Computed values

Li5Pt2 in R-3m / r²SCAN / magnetic moment: 0.00 μB/atom
HfTaReOs in Pnma, orthorhombic / PBE / density: 18.15 g/cm³ / energy above competing phases: 62 meV/atom / cohesive energy: 8.17 eV/atom / states at Fermi level: 0.19 per eV per atom
chalcopyrite LiInTe₂ / r²SCAN+rVV10 / lowest optical vibration at Γ: 43 cm⁻¹ / highest vibration at Γ, with the longitudinal shift: 334 cm⁻¹
Li₃AsO₄ in I-42m, tetragonal / the RPA on the volume (on PBEsol's orbitals) / volume by the RPA: 10.43 Å³ per atom